First-principles data

formula; symmetry; system; method; average volume per atom [Å³/atom]
ordered PbGe0.5Sn0.5; P3m1; ε_biax = -2.4% in the (0001) plane; AM05; 34